When amorphous Sb59Se41 is calculated with r2SCAN+rVV10 (remark: a learned potential made the glass; its conductivities tend to be high), the 300 K min. thermal conductivity (Cahill-Pohl) is 0.27 W/m-K, the high-temperature limit of the Cahill-Pohl minimum thermal conductivity is 0.27 W/m-K, the P-wave velocity V<sub>P</sub> is 2.33 km/s and the shear-wave velocity V<sub>S</sub> is 1.25 km/s.
When non-crystalline Ge<sub>48</sub>Se<sub>52</sub> is calculated with r2SCAN+rVV10 (remark: a learned potential made the glass; its conductivities tend to be high), the 300 K min. thermal conductivity (Cahill-Pohl) is 0.36 W/m-K, the high-temperature limit of the Cahill-Pohl minimum thermal conductivity is 0.37 W/m-K, the P-wave velocity V<sub>P</sub> is 2.83 km/s and the shear-wave velocity V<sub>S</sub> is 1.55 km/s.
We ran r2SCAN+rVV10 on non-crystalline Hf<sub>0.75</sub>Si<sub>0.25</sub>O<sub>1.556</sub>N<sub>0.296</sub> (remark: a learned potential made the glass) and found that its 300 K min. thermal conductivity (Cahill-Pohl) is 0.90 W/m-K, its high-temperature limit of the Cahill-Pohl minimum thermal conductivity is 1.0 W/m-K, its P-wave velocity V<sub>P</sub> is 4.73 km/s and its shear-wave velocity V<sub>S</sub> is 2.49 km/s.
When amorphous Si60H19N11C10 at 2.290 g/cm³ is calculated with r2SCAN+rVV10 (remark: a learned potential made the glass; the alloy has partly unmixed), the 300 K min. thermal conductivity (Cahill-Pohl) is 1.2 W/m-K, the high-temperature limit of the Cahill-Pohl minimum thermal conductivity is 1.5 W/m-K, the P-wave velocity V<sub>P</sub> is 7.58 km/s and the shear-wave velocity V<sub>S</sub> is 4.37 km/s.
We ran r2SCAN+rVV10 on non-crystalline 77HfO<sub>2</sub>–23TiO<sub>2</sub> (mol%) (remark: a learned potential made the glass) and found that its 300 K min. thermal conductivity (Cahill-Pohl) is 0.97 W/m-K, its high-temperature limit of the Cahill-Pohl minimum thermal conductivity is 1.1 W/m-K, its P-wave velocity V<sub>P</sub> is 5.04 km/s and its shear-wave velocity V<sub>S</sub> is 2.57 km/s.
We ran r2SCAN+rVV10 on non-crystalline Ge<sub>30</sub>P<sub>10</sub>S<sub>40</sub>Se<sub>20</sub> (remark: a learned potential made the glass; its conductivities tend to be high) and found that its 300 K min. thermal conductivity (Cahill-Pohl) is 0.39 W/m-K, its high-temperature limit of the Cahill-Pohl minimum thermal conductivity is 0.40 W/m-K, its P-wave velocity V<sub>P</sub> is 2.98 km/s and its shear-wave velocity V<sub>S</sub> is 1.69 km/s.
When non-crystalline 55.8HfO<sub>2</sub>–16.3Al<sub>2</sub>O<sub>3</sub>–27.9SiO<sub>2</sub> (mol%) is calculated with r2SCAN+rVV10 (remark: a learned potential made the glass), the 300 K min. thermal conductivity (Cahill-Pohl) is 1.0 W/m-K, the high-temperature limit of the Cahill-Pohl minimum thermal conductivity is 1.2 W/m-K, the P-wave velocity V<sub>P</sub> is 5.31 km/s and the shear-wave velocity V<sub>S</sub> is 2.87 km/s.
When non-crystalline 42.1SiO<sub>2</sub>–40.9CaO–17Al<sub>2</sub>O<sub>3</sub> (mol%) is calculated with r2SCAN+rVV10 (remark: a learned potential made the glass), the 300 K min. thermal conductivity (Cahill-Pohl) is 1.1 W/m-K, the high-temperature limit of the Cahill-Pohl minimum thermal conductivity is 1.3 W/m-K, the P-wave velocity V<sub>P</sub> is 6.22 km/s and the shear-wave velocity V<sub>S</sub> is 3.44 km/s.